Calculated properties

## C14H19NO4 in P21
r²SCAN+rVV10 results
main component Vzz of the EFG tensor at N: -6.74 ×10²¹ V/m²
N quadrupolar asymmetry parameter ηQ: 0.36
magnitude of CQ(N): 3.33 MHz
highest-frequency N NQR line: 2.80 MHz

## FeNi3Cu4 in C2/m
DFT-r2SCAN results
Fe 3d contribution to N(EF) in states per eV per Fe atom: 0.60
Ni 3d contribution to N(EF) in states per eV per Ni atom: 0.80
Cu 3d contribution to N(EF) in states per eV per Cu atom: 0.12

## Y2CoRu in Fm-3m
DFT-r2SCAN results
net magnetization: 0.0 μ_B/atom

## palladium sulfide in P42/mmc
DFT-r2SCAN results
K/μ: 5.23
P-wave velocity VP: 4.77 km s⁻¹
shear-wave speed cs: 1.86 km s⁻¹
mean sound velocity vm: 2.11 km s⁻¹
TD: 236 K
minimum lattice thermal conductivity: 0.67 W/(m K)